{"formula": "PtBa2H2S", "sg": "P-6m2", "xc": "r²SCAN with spin-orbit coupling", "VBM spin splitting (r2SCAN) [meV]": 41, "r2SCAN Rashba coefficient α_R at the valence band maximum [eV Å]": 0.29, "r²SCAN VB-edge uniaxial spin fraction [%]": 97, "r²SCAN-calculated overall uniaxial share of spin polarisation at the valence band edge [%]": 84, "r2SCAN spin splitting at the conduction band minimum [meV]": 14}
{"formula": "CdRbSb", "sg": "P6_3/mmc", "xc": "r²SCAN with spin-orbit coupling", "VBM spin splitting (r2SCAN) [meV]": 0.000, "r2SCAN Rashba coefficient α_R at the valence band maximum [eV Å]": 0.00, "r2SCAN spin splitting at the conduction band minimum [meV]": 0.000, "r2SCAN Rashba coefficient α_R at the CBM [eV Å]": 0.00, "r2SCAN VBM valley splitting [meV]": 0.000}
{"formula": "AsTeCl", "sg": "P-3m1", "xc": "r²SCAN with spin-orbit coupling", "VBM spin splitting (r2SCAN) [meV]": 0.000, "r2SCAN Rashba coefficient α_R at the valence band maximum [eV Å]": 0.00, "r2SCAN spin splitting at the conduction band minimum [meV]": 0.000, "r2SCAN Rashba coefficient α_R at the CBM [eV Å]": 0.00, "r2SCAN VBM valley splitting [meV]": 0.000}
{"formula": "BiSn2K2As", "sg": "Pmc2_1", "xc": "r²SCAN with spin-orbit coupling", "VBM spin splitting (r2SCAN) [meV]": 150, "r²SCAN VB-edge uniaxial spin fraction [%]": 100, "r²SCAN-calculated overall uniaxial share of spin polarisation at the valence band edge [%]": 76, "r2SCAN spin splitting at the conduction band minimum [meV]": 85}
{"formula": "HgAu2S2", "sg": "P212121", "xc": "r²SCAN with spin-orbit coupling", "VBM spin splitting (r2SCAN) [meV]": 8, "r2SCAN Rashba coefficient α_R at the valence band maximum [eV Å]": 0.40, "r²SCAN VB-edge uniaxial spin fraction [%]": 82, "r²SCAN-calculated overall uniaxial share of spin polarisation at the valence band edge [%]": 82, "r2SCAN spin splitting at the conduction band minimum [meV]": 11}